Calculated properties

| formula | symmetry | theory | remark | result |
|---|---|---|---|---|
| Ga₂TeS | P3̄m1 | MACE-MPA-0+D3(BJ) (machine-learned potential) | - | cell volume 412.2 Å³; number of formula units Z 4 |
| HgBa₄I₅ | Immm | r2SCAN+rVV10 | - | cell volume (Z = 2) 949.2 Å³ |
| CdZnPtRh | Pmmm | PBEsol | - | cell volume (Z = 1) 59.94 Å³ |
| LuAP | R3c | r²SCAN | - | cell volume (hexagonal axes) 300.0 Å³; number of formula units Z 6; volume per atom 10.00 Å³ |
| Sr2ZrSnO6 | P21/c | r²SCAN | - | cell volume (20 atoms) 271.6 Å³ |
| MnTiSr₂O₆ | Fm3̄m | MACE-MPA-0 (machine-learned potential) | - | cell volume (40 atoms) 474.4 Å³ |
| ZrSiGe2 | Amm2 | PET-OMat-S (machine-learned potential) | - | cell volume 168.2 Å³; number of formula units Z 2 |
| W₄S₆TeSe | P1 | r2SCAN+D3(BJ) | - | cell volume 231.9 Å³; number of formula units Z 1 |
| Pb3Cu8O16 | P-4 | r²SCAN | - | cell volume 310.2 Å³; number of formula units Z 1; volume per atom 11.49 Å³ |
| cadmium titanate | Cmc2₁ | MACE-MPA-0 (machine-learned potential) | - | cell volume (20 atoms) 240.6 Å³ |
| VWNb₂O₈ | Cmm2 | PBEsol | not the ground state | cell volume 265.2 Å³; number of atoms in the cell 24 |
| NiCo₂ | P3̄m1 | r²SCAN | - | cell volume (3 atoms) 31.85 Å³ |
| TaNb2O8 | P-1 | r²SCAN | - | cell volume 294.4 Å³; number of formula units Z 2 |
| Mg₄SbPN₆ | Cm | r²SCAN | - | cell volume 292.0 Å³; number of formula units Z 2; volume per atom 12.16 Å³ |
| Ba2Ir3PtSn4 | P-4m2 | r²SCAN | - | cell volume (10 atoms) 236.2 Å³; volume per atom 23.62 Å³ |
| orthoferrite YbFeO3 | Pnma | PBE+D3 | - | cell volume (Z = 4) 211.0 Å³; volume per atom 10.55 Å³ |